LDA run on GeSiTa4 (space group I422, tetragonal) finished: unit cell volume = 190.1 Å³, number of atoms in the cell = 12
WC run on CdMgS2 (space group P3m1, trigonal) finished: unit cell volume = 94.47 Å³, number of formula units Z = 1
r2SCAN run on MgAlBO4 (space group I-4) finished: unit cell volume = 141.8 Å³, number of formula units Z = 2, volume per atom = 10.13 Å³
r2SCAN run on Pb2NbZrO6 (space group P4/mmm) finished: cell volume (10 atoms) = 138.9 Å³
GFN1-xTB (tight binding) run on GeSi3 (space group P21/m) finished: volume of the unit cell (16 atoms) = 360.3 Å³, volume per atom = 22.52 Å³
r2SCAN+rVV10 run on Hf2SbSe6 (space group C2/m) finished: volume of the conventional unit cell = 474.1 Å³, number of formula units Z = 2
PET-MAD-S 1.6 (machine-learned potential) run on GaInSSe2TeZn (space group P1, triclinic) finished: volume of the unit cell = 188.2 Å³, number of atoms in the cell = 7
PBEsol run on BaS3Sn (space group P4mm, tetragonal) finished: volume of the conventional unit cell = 134.6 Å³, number of formula units Z = 1
r2SCAN+rVV10 run on In6N3OS2 (space group C2/m, monoclinic) finished: unit cell volume = 380.0 Å³, number of formula units Z = 2
PBEsol+D3 run on Li2ZnSnSe2Te2 (space group C2) finished: unit cell volume = 422.8 Å³, number of formula units Z = 2, volume per atom = 26.42 Å³
OFR2 run on MoNb7 (space group I4/mmm, tetragonal) finished: volume of the unit cell = 276.9 Å³, number of atoms in the cell = 16, volume per atom = 17.31 Å³
LDA run on GeNi4Si3 (space group Pm, monoclinic) finished: unit-cell volume = 94.10 Å³, number of formula units Z = 1
PBEsol run on Pt2Si2Zr (space group Fmmm, orthorhombic) finished: cell volume (20 atoms) = 316.6 Å³
PBEsol run on Al2HgPt5 (space group Cmmm, orthorhombic) finished: unit cell volume (Z = 2) = 243.4 Å³
r2SCAN+rVV10 run on ClLi9Mn2P4 (space group I4/m, tetragonal) finished: unit cell volume = 498.6 Å³, number of formula units Z = 2
r2SCAN run on AsTiV (space group Pnma, orthorhombic) finished: conventional cell volume = 176.3 Å³, number of atoms in the cell = 12
SevenNet-l3i5 (machine-learned potential) run on NaCaInF6 (space group P3) finished: unit cell volume (9 atoms) = 109.2 Å³, volume per atom = 12.14 Å³
PBEsol run on BrF3K2Pd (space group Amm2, orthorhombic) finished: unit cell volume = 279.3 Å³, number of formula units Z = 2, volume per atom = 19.95 Å³
HSE06 run on AsCo2S2Sb (space group P21, monoclinic) finished: unit cell volume (12 atoms) = 184.2 Å³
LAK run on rutile-type ruthenium(IV) oxide finished: unit-cell volume (Z = 2) = 65.46 Å³
r2SCAN run on BGa3Sb4 (space group P-4m2, tetragonal) finished: volume of the conventional unit cell = 207.4 Å³, number of atoms in the cell = 8, volume per atom = 25.92 Å³
PET-OMat-S (machine-learned potential) run on MnNbSi2 (space group Pmn21, orthorhombic) finished: unit cell volume (Z = 2) = 109.1 Å³
PBEsol run on Ca3InO (space group Pm-3m, cubic) finished: unit cell volume = 112.0 Å³, number of formula units Z = 1
r2SCAN run on LaCuMnGe2 (space group I-4m2) finished: unit cell volume (10 atoms) = 189.6 Å³, volume per atom = 18.96 Å³